Computed values

At the r2SCAN+U level, VHfO₄ [C2/m, No. 12] shows a phonon mean free path at 50% cumulative lattice thermal conductivity at 300 K (BTE, r2SCAN+U) of 55.6 nm and a four-phonon contribution to the total scattering rate of heat-carrying phonons at 300 K (BTE, r2SCAN+U) of 7.9 %.